Computed values

Compound; Symmetry; Functional; Result
Ba3Zn2Sn2; C2/m; r2SCAN; DOS(EF) (with SOC) 0.50 per eV per atom
Ba2Au4Ge3Si; P-4m2; r2SCAN; DOS(EF) (with SOC) 0.42 per eV per atom
Cu2ZnSnTe2Se2; Fmm2; r2SCAN+rVV10; DOS(EF) (with SOC) 0.04 per eV per atom
NiTe2 (nickel ditelluride); P63mc; r2SCAN+rVV10; DOS(EF) (with SOC) 0.53 per eV per atom
Ca2PdSn3; Cm; r2SCAN; DOS(EF) (with SOC) 0.36 per eV per atom
Zr8Ir; I4/mmm; r2SCAN; "DOS(EF) (with SOC) 1.38 per eV per atom; atomisation energy per atom including spin-orbit effects 5.81 eV per atom"
Sc3Mg2Pt3; P63/mcm; r2SCAN; "DOS(EF) (with SOC) 0.62 per eV per atom; atomisation energy per atom including spin-orbit effects 4.89 eV per atom"
PrAuSn; P63/mmc; r2SCAN; DOS(EF) (with SOC) 0.34 per eV per atom
Hf2SnN; R3m; r2SCAN; DOS(EF) (with SOC) 0.33 per eV per atom
MgInSn6; P4/mmm; r2SCAN; DOS(EF) (with SOC) 0.51 per eV per atom
Ti6Sn2N; Fm-3m; r2SCAN; DOS(EF) (with SOC) 0.48 per eV per atom
NiPdPt; Cmcm; r2SCAN; DOS(EF) (with SOC) 0.85 per eV per atom
Ti2FeRhSb2; R3m; r2SCAN; DOS(EF) (with SOC) 0.34 per eV per atom
La4Sb2N2Se; C2/m; r2SCAN+rVV10; DOS(EF) (with SOC) 0.16 per eV per atom
FeRh5Ir2; I4/mmm; r2SCAN; "DOS(EF) (with SOC) 0.92 per eV per atom; atomisation energy per atom including spin-orbit effects 5.52 eV per atom"
MoNi3Pt4; I4/mmm; r2SCAN; DOS(EF) (with SOC) 1.07 per eV per atom